Computed values

Compound  Space group  Method  Remark  Total spin moment per formula unit [μB]
Zn3InSi  P-1  DFT-r2SCAN  -  0.00
MnPdCoPt₅  Pmm2  DFT-PBEsol  another spin order may be lower  6.43